DFT-PBEsol gives MgHgO2 [Pmmn] a unit-cell volume of 98.52 Å³, a number of formula units Z of 2 and a volume per atom of 12.31 Å³.
DFT-PBEsol predicts that Ca2Bi [I4/mmm] has a volume of the unit cell (Z = 4) of 385.9 Å³ and a volume per atom of 32.16 Å³.
DFT-PBEsol gives Sc2Hf5ZrN8 [I4/mmm] a unit cell volume of 362.8 Å³ and a number of formula units Z of 2.
GAM predicts that Ba2Mg2P2O [I4/mmm] has a unit cell volume of 325.9 Å³, a number of atoms in the cell of 14 and a volume per atom of 23.28 Å³.
PBE+D3(BJ) predicts that MoAsBr [R3m] has a unit-cell volume (hexagonal axes) of 177.7 Å³, a number of formula units Z of 3 and a volume per atom of 19.75 Å³.
DFT-HSE06 predicts that GaAl2P3 [Cc] has a unit cell volume of 491.5 Å³ and a number of atoms in the cell of 24.
Stillinger-Weber (force field) gives Cd4Zn2Se5Te [Cm] a unit-cell volume of 647.1 Å³ and a number of atoms in the cell of 24.
SevenNet-0 (machine-learned potential) predicts that Ti4AuInC2 [P-6m2] has a unit-cell volume (Z = 1) of 118.7 Å³.